Simulation summary

At the r²SCAN level, NbTaSnO6 (space group Cm, No. 8) ((001)-plane biaxial strain: -1%) shows a wavenumber of the lowest-lying optical phonon at the Brillouin zone centre (negative if imaginary) of -51.02 cm⁻¹.
At the r²SCAN level, MnMg5Se6 (space group C2/m, No. 12) shows an average Bader volume of Mg of 6.1 Å³, an average Bader volume of Mn of 12.5 Å³ and an average Bader volume of Se of 33.7 Å³.
According to r²SCAN, Li10B14O25Cl2 (space group F23, No. 196) has a F_vib including zero-point energy at 50 K of 113 meV per atom, a F_vib including zero-point energy at 100 K of 112 meV per atom, a F_vib including zero-point energy at 200 K of 108 meV per atom, a F_vib including zero-point energy at 298 K of 99 meV per atom, a F_vib including zero-point energy at 600 K of 45 meV per atom and a F_vib including zero-point energy at 1000 K of -76 meV per atom.
According to r²SCAN, BaHgSnS4 (space group Ama2) has a refractive index for light polarized along the a axis of 2.168, a n_b of 2.279 and a refractive index for light polarized along the c axis of 2.490.
According to PBEsol, LiCaAs (space group P63/mmc) has an average volume per atom of 20.1 Å3/atom.
At the r²SCAN level, PtTiSi (space group P2_1/m, No. 11) shows a minimum platinum–silicon bond distance d_min of 2.37 Å and a minimum titanium–silicon bond distance d_min of 2.59 Å.
According to r2SCAN with HSE06 band edges, a Fe(i) center in monoclinic gallium(III) oxide (remark: further charges may be stable) has an E_ZPL (electron capture, initial charge +3) of 2.14 eV, a Franck–Condon relaxation energy on electron trapping by the +3 charge state of 1.06 eV, an average phonon energy for electron capture in charge state +3 of 63 meV, a lower bound on the electron–phonon coupling strength (Huang–Rhys S) for electron capture at defect charge +3 of 16.8 and a classical electron capture barrier ΔE_b (initial charge +3) of 0.28 eV.
At the r2SCAN+U level, NiMgF4 (space group I4_1md, No. 109) (evaluated at temperature T = 300 K) shows a percentage ratio of third-order to harmonic forces under classical thermal sampling of 20, a percentage share of four-phonon interactions in the scattering of heat-conducting phonons of 7 and a percentage contribution of tunneling to thermal conductivity of 5.
At the r2SCAN with spin–orbit coupling level, Ti2Mn3Ge (space group P63/mmc) shows a magnetization due to electron spin of 0.14 T.
According to r²SCAN, Zn3Ce (space group Cmcm, No. 63) has an average Bader volume of Ce of 21.8 Å³ and an average Bader volume of Zn of 18.4 Å³.
At the r²SCAN level, AlPtZr (space group P-62m, No. 189) shows an EFG V_zz (Zr) of 5.98 ×10²¹ V/m², a zirconium electric field gradient (EFG) asymmetry parameter of 0.65, a Zr quadrupolar coupling constant C_Q (absolute value) of 25.4 MHz, a highest nuclear quadrupole resonance frequency of zirconium of 7.13 MHz, an EFG V_zz (Al) of 0.59 ×10²¹ V/m² and an aluminum electric field gradient (EFG) asymmetry parameter of 0.70.
At the HSE06 level, the (0001) surface of BeB12C2 (space group R-3m) (ending in 3 B over C, from the bulk band edges) shows a surface electron affinity of 5.05 eV.